Computed values

When La3AuZn (space group Cmcm) is calculated with r²SCAN, the N(EF) is 0.75 per eV per atom.